Simulation summary

HSE06 predicts that a phosphorus–phosphorus defect pair ($\mathrm{P_{Si}}$–$\mathrm{P_{C}}$) in 4H-carborundum (P6$_{3}$mc, no. 186) has a net spin moment (charge +2) of 0 μB and a net spin moment (charge 0) of 0 μB.